Q: What does r²SCAN give for SrRuO4 (I41/a)?
A: The largest atomic moment is 0.80 μB, the magnetisation is 0.00 T and the lead of parallel spins over the best other order is -9 meV per magnetic atom.